According to r2SCAN, RuMg6Te2 (P-62m, No. 189) has a hull distance of 119 meV atom⁻¹, a cohesive energy (E_coh) of 2.74 eV/atom, a density of states at the Fermi level of 0.19 per eV per atom, an unrenormalized Sommerfeld coefficient γ_0 of 4.05 mJ/(mol K²), a mass per unit volume of 4.10 g/cm3 and a ΔE_f with SOC of -0.387 eV/atom. At the r2SCAN+rVV10 level, amorphous hafnium lanthanum tantalum oxide (Hf0.55La0.36Ta0.09O1.865) (remark: a learned potential made the glass) shows a lattice vibrational entropy at room temperature of 2.72 k_B per atom and a phonon zero-point energy of 61.7 meV atom⁻¹. According to r2SCAN, Cu2PtFe (I-4m2, No. 119) has a hull distance of 49 meV atom⁻¹, a cohesive energy (E_coh) of 4.66 eV/atom, a density of states at the Fermi level of 0.50 per eV per atom, an unrenormalized Sommerfeld coefficient γ_0 of 4.68 mJ/(mol K²), a mass per unit volume of 12.27 g/cm3 and a ΔE_f with SOC of -0.120 eV/atom. According to PET-OMat, harmonic, at constant volume, on a structure that the potential relaxed and DFT didn't, ScZnO (P-3, No. 147) has a constant-volume heat capacity C_V at 298 K (MLIP, harmonic approximation) of 64.5 J/(mol K). According to r2SCAN, Ba4SrIn5Sn (P-6m2) has a hull distance of 50 meV atom⁻¹, a cohesive energy (E_coh) of 2.92 eV/atom, a density of states at the Fermi level of 0.31 per eV per atom, an unrenormalized Sommerfeld coefficient γ_0 of 7.9 mJ/(mol K²), a mass per unit volume of 5.66 g/cm3 and a ΔE_f with SOC of -0.633 eV/atom. At the PBEsol+DMFT level, Fe3Si2 (R-3m, No. 166) (-2.25% biaxial strain in (0001), no Poisson relaxation) shows a Sommerfeld parameter γ of 50.05 mJ/(mol K²). At the r2SCAN level, Sr6NiGa (Amm2) shows a hull distance of 84 meV atom⁻¹, a cohesive energy (E_coh) of 2.35 eV/atom, a density of states at the Fermi level of 0.79 per eV per atom, an unrenormalized Sommerfeld coefficient γ_0 of 14.96 mJ/(mol K²) and a mass per unit volume of 3.16 g/cm3. At the r2SCAN level, half-Heusler BiPdSc shows a vibrational entropy at 50 K of 14.4 J/(mol K), a vibrational entropy at 100 K of 42.6 J/(mol K), a vibrational entropy at 200 K of 85.5 J/(mol K), a vibrational entropy at 298 K of 113.7 J/(mol K), a vibrational entropy at 600 K of 164.7 J/(mol K) and a vibrational entropy at 1000 K of 202.8 J/(mol K). At the r2SCAN, quasi-harmonic to first order, at constant pressure, with the electrons' part, if any level, BeHg3S4 (I-42m, No. 121) shows a r2SCAN-calculated heat capacity Cp at room temperature of 180.0 J/(mol K). At the PBEsol+DMFT level, TiHfGa6 (P4/mmm) shows a Sommerfeld parameter γ of 12.200 mJ/(mol K²). According to r2SCAN, Ca2Se3O8 (P-1, No. 2) has a constant-volume heat capacity at 50 K of 51 J/(mol K), a constant-volume heat capacity at 100 K of 122 J/(mol K), a constant-volume heat capacity at 200 K of 207 J/(mol K), a constant-volume heat capacity at 298 K of 251 J/(mol K), a constant-volume heat capacity at 600 K of 299 J/(mol K) and a constant-volume heat capacity at 1000 K of 315 J/(mol K). At the PBEsol+DMFT level, HgNi2Co (P4/mmm, No. 123) (lattice fixed to that of CoNi2Zn) shows a Sommerfeld parameter γ of 49.72 mJ/(mol K²). At the r2SCAN level, Zr-Ir-Cu-Ta glass (26 at.% Ir, 21 at.% Cu and 17 at.% Ta, balance Zr) (remark: a learned potential made the glass) shows a density of states at the Fermi level of 0.72 per eV per atom and a γ_bare of 2.0 ×10⁻⁴ k_B/K per atom. According to PBEsol+DMFT, Ni2ScSi3 (I4/mmm, No. 139) has a Sommerfeld parameter γ of 6.870 mJ/(mol K²). At the r2SCAN level, Sr2Ag3In4Ge (P-4m2) shows a hull distance of 53 meV atom⁻¹, a cohesive energy (E_coh) of 2.91 eV/atom, a density of states at the Fermi level of 0.40 per eV per atom, an unrenormalized Sommerfeld coefficient γ_0 of 9.5 mJ/(mol K²) and a mass per unit volume of 6.76 g/cm3. According to r2SCAN, Ga2FeLa (Cmmm, No. 65) has a hull distance of 163 meV atom⁻¹, a cohesive energy (E_coh) of 4.02 eV/atom, a density of states at the Fermi level of 0.36 per eV per atom, an unrenormalized Sommerfeld coefficient γ_0 of 3.36 mJ/(mol K²) and a mass per unit volume of 6.61 g/cm3.